## monoclinic CdSiAsP (space group Cc)
r2SCAN+SOC results
undoped Seebeck coefficient along the best-conducting direction at 900 K: -180 μV/K
intrinsic S at T = 900 K along the principal axis with the second-largest σ: -322 μV/K
intrinsic Seebeck coefficient along the least conductive principal axis at 900 K: -151 μV/K

## triclinic CsGeTaS₅ (space group P1̄)
HSE06+SOC results
S (undoped, 900 K): -659 μV/K

## triclinic Ba₂Te₃ (space group P1̄)
HSE06+SOC results
undoped Seebeck coefficient along the best-conducting direction at 900 K: -724 μV/K
intrinsic S at T = 900 K along the principal axis with the second-largest σ: 547 μV/K
intrinsic Seebeck coefficient along the least conductive principal axis at 900 K: 302 μV/K

## monoclinic CdCu₂GeTeSe₃ (space group Cm)
r2SCAN+SOC results
remark: The undoped crystal's own electrons and holes change the coefficient by 10 μV/K or more up to 10¹⁸ per cm³ at 300 K, up to 10¹⁹ at 600 K and up to 10²⁰ at 900 K, and the second set's often at heavier doping and lower temperature too. Those values, of which some even have their sign reversed, hang on the gap, and on giving electrons and holes the same relaxation time. r2SCAN usually makes a gap too narrow. HSE06 gives these bands a gap of 0.72 eV
intrinsic Seebeck coefficient along the least conductive principal axis at room temperature: -194 μV/K
intrinsic Seebeck coefficient along the least conductive principal axis at 600 K: -144 μV/K
intrinsic Seebeck coefficient along the least conductive principal axis at 900 K: -124 μV/K

## HgGeTe (space group P3m1)
r2SCAN+SOC results
remark: The undoped crystal's own electrons and holes change the coefficient by 10 μV/K or more up to 10²¹ per cm³ at 300 K, up to 10²¹ at 600 K and up to 10²¹ at 900 K, and the second set's often at heavier doping and lower temperature too. Those values, of which some even have their sign reversed, hang on the overlap, and on giving electrons and holes the same relaxation time. r2SCAN can close a real gap. HSE06 gives these bands no gap
intrinsic a-axis thermopower at room temperature: -1 μV/K
intrinsic a-axis thermopower at 600 K: -2 μV/K
intrinsic a-axis thermopower at 900 K: -2 μV/K
thermopower S (undoped, c direction, 300 K): -13 μV/K
thermopower S (undoped, c direction, 600 K): -24 μV/K
thermopower S (undoped, c direction, 900 K): -33 μV/K

## cubic ordered InAs₀.₂₅P₀.₇₅ (space group P4̄3m)
HSE06+SOC results
S (undoped, 600 K): -660 μV/K
S (undoped, 900 K): -408 μV/K

## monoclinic ordered Cd₀.₅Zn₀.₅Te₀.₂₅Se₀.₇₅ (space group C2)
HSE06+SOC results
S (undoped, 900 K): -636 μV/K

## tetragonal GaCd₂CuTe₄ (space group I4̄2m)
r2SCAN+SOC results
remark: The undoped crystal's own electrons and holes change the coefficient by 10 μV/K or more up to 10¹⁹ per cm³ at 900 K, and the second set's often at heavier doping and lower temperature too. Those values hang on the gap, and on giving electrons and holes the same relaxation time. r2SCAN usually makes a gap too narrow. HSE06 gives these bands a gap of 1.09 eV
S (undoped, 600 K): -370 μV/K
S (undoped, 900 K): -243 μV/K

## BaCu4S3 (space group Cmcm)
r2SCAN+SOC results
remark: The undoped crystal's own electrons and holes change the coefficient by 10 μV/K or more up to 10¹⁸ per cm³ at 300 K, up to 10¹⁹ at 600 K and up to 10²⁰ at 900 K, and the second set's often at heavier doping and lower temperature too. Those values, of which some even have their sign reversed, hang on the gap, and on giving electrons and holes the same relaxation time. r2SCAN usually makes a gap too narrow. HSE06 gives these bands a gap of 0.88 eV
S (undoped, 300 K): -56 μV/K
S (undoped, 600 K): -31 μV/K
S (undoped, 900 K): -27 μV/K

## CoAuSe2 (space group R-3m)
r2SCAN+SOC results
remark: The undoped crystal's own electrons and holes change the coefficient by 10 μV/K or more up to 10²⁰ per cm³ at 300 K, up to 10²⁰ at 600 K and up to 10²¹ at 900 K, and the second set's often at heavier doping and lower temperature too. Those values, of which some even have their sign reversed, hang on the overlap, and on giving electrons and holes the same relaxation time. r2SCAN can close a real gap. HSE06 gives these bands a gap of 0.36 eV
intrinsic a-axis thermopower at room temperature: -59 μV/K
intrinsic a-axis thermopower at 600 K: -75 μV/K
intrinsic a-axis thermopower at 900 K: -81 μV/K
thermopower S (undoped, c direction, 300 K): -78 μV/K
thermopower S (undoped, c direction, 600 K): -103 μV/K
thermopower S (undoped, c direction, 900 K): -115 μV/K

## monoclinic HgCu₂GeTeSe₃ (space group Cm)
r2SCAN+SOC results
remark: The undoped crystal's own electrons and holes change the coefficient by 10 μV/K or more up to 10¹⁹ per cm³ at 300 K, up to 10²⁰ at 600 K and up to 10²⁰ at 900 K, and the second set's often at heavier doping and lower temperature too. Those values, of which some even have their sign reversed, hang on the overlap, and on giving electrons and holes the same relaxation time. r2SCAN can close a real gap. HSE06 gives these bands a gap of 0.38 eV
S (undoped, 300 K): -45 μV/K
S (undoped, 600 K): -52 μV/K
S (undoped, 900 K): -54 μV/K

## rhombohedral ordered Sn₀.₁₂₅Ge₀.₈₇₅Te (space group R3m)
r2SCAN+SOC results
remark: The undoped crystal's own electrons and holes change the coefficient by 10 μV/K or more up to 10¹⁸ per cm³ at 600 K and up to 10¹⁹ at 900 K, and the second set's often at heavier doping and lower temperature too. Those values hang on the gap, and on giving electrons and holes the same relaxation time. r2SCAN usually makes a gap too narrow. HSE06 gives these bands a gap of 0.53 eV
S (undoped, 300 K): 104 μV/K
S (undoped, 600 K): 90 μV/K
S (undoped, 900 K): 66 μV/K

## orthorhombic ZrTe₅ (space group Cmcm)
r2SCAN+SOC results
remark: The undoped crystal's own electrons and holes change the coefficient by 10 μV/K or more up to 10¹⁹ per cm³ at 300 K, up to 10²⁰ at 600 K and up to 10²⁰ at 900 K, and the second set's often at heavier doping and lower temperature too. Those values, of which some even have their sign reversed, hang on the gap, and on giving electrons and holes the same relaxation time. r2SCAN usually makes a gap too narrow. HSE06 gives these bands a gap of 0.07 eV
thermopower S (undoped, c direction, 600 K): -100 μV/K
thermopower S (undoped, c direction, 900 K): -83 μV/K

## BiSbTe3 (space group P2/m)
HSE06+SOC results
undoped Seebeck coefficient along the best-conducting direction at room temperature: 45 μV/K
undoped Seebeck coefficient along the best-conducting direction at 600 K: 10 μV/K
intrinsic S at room temperature along the principal axis with the second-largest σ: 45 μV/K
intrinsic S at T = 600 K along the principal axis with the second-largest σ: 13 μV/K

## monoclinic Sc₃AsTe₃ (space group P2₁/m)
r2SCAN+SOC results
remark: The undoped crystal's own electrons and holes change the coefficient by 10 μV/K or more up to 10²⁰ per cm³ at 300 K, up to 10²¹ at 600 K and up to 10²¹ at 900 K, and the second set's often at heavier doping and lower temperature too. Those values, of which some even have their sign reversed, hang on the overlap, and on giving electrons and holes the same relaxation time. r2SCAN can close a real gap
undoped Seebeck coefficient along the best-conducting direction at room temperature: -9 μV/K
undoped Seebeck coefficient along the best-conducting direction at 600 K: -11 μV/K
undoped Seebeck coefficient along the best-conducting direction at 900 K: -11 μV/K
intrinsic S at room temperature along the principal axis with the second-largest σ: -5 μV/K
intrinsic S at T = 600 K along the principal axis with the second-largest σ: -18 μV/K
intrinsic S at T = 900 K along the principal axis with the second-largest σ: -25 μV/K

## Ag2TeSe2S (space group Cc)
HSE06+SOC results
undoped Seebeck coefficient along the best-conducting direction at 600 K: 212 μV/K
undoped Seebeck coefficient along the best-conducting direction at 900 K: 136 μV/K
intrinsic S at T = 600 K along the principal axis with the second-largest σ: -352 μV/K
intrinsic S at T = 900 K along the principal axis with the second-largest σ: -138 μV/K
intrinsic Seebeck coefficient along the least conductive principal axis at 900 K: -17 μV/K